Calculated properties

When beta-NaFeO2-type LiFeO2 is calculated with r2SCAN+U, an upper bound, the energy gain from the polar distortion is 25.6 meV per atom and the polarisation reversal barrier is 35.9 meV per atom.